DFT results

Calculations on rhombohedral GaLiNiSr (#160) with rSCAN (remark: doubtful: it includes the strain energy of another functional's geometry) yield an enthalpy of formation of -0.26 eV/atom.

With r²SCAN, we obtain for tetragonal Zn2Au4Ag (#139) an enthalpy of formation of -0.11 eV/atom.

With r²SCAN+U, we obtain for Rb2KCeBr6 (P21/c) an enthalpy of formation of -2.12 eV/atom.

Calculations on monoclinic GaInSSe (#6) with rVV10 yield an enthalpy of formation of -0.57 eV/atom.

Calculations on monoclinic Cr2MgAgO8 (#12) with r²SCAN yield an enthalpy of formation of -1.75 eV/atom.

Calculations on monoclinic In2SbTe5 (#8) with r²SCAN+rVV10 yield an enthalpy of formation of -0.27 eV/atom.

With PBEsol+D3(BJ), we obtain for orthorhombic MgGeAsP (#24) an enthalpy of formation of -0.22 eV/atom.

Calculations on orthorhombic Cu2AgTi (#25) with r²SCAN yield an enthalpy of formation of 0.13 eV/atom.